DFT results

Within hybrid DFT (HSE06), a chemically disordered alloy of CdSi(As0.893P0.107)2 (I-42d, no. 122) is found to have a theoretical E_g (with SOC) of 1.54 eV. cryolite-type Na3ScCl6 was studied in r2SCAN+rVV10, where its ΔE_f equals -2.30 eV per atom.